Formula  Method  Remark  Total magnetic moment [μB/formula unit]
A15 Cr$_3$Ga  SCAN  in its own antiferromagnetic order  0.00